At the r2SCAN+U level, FeKMo2O8 (#164) (remark: the magnetic order is undecided) shows a largest local moment of 4.05 μ_B and a spontaneous magnetization of 0.29 T. According to r2SCAN+U, La6Ni4O13 (#38) has a largest local moment of 1.60 μ_B, a spontaneous magnetization of 0.00 T and an energy of the lowest non-ferromagnetic order relative to the ferromagnetic state of -106 meV per magnetic atom.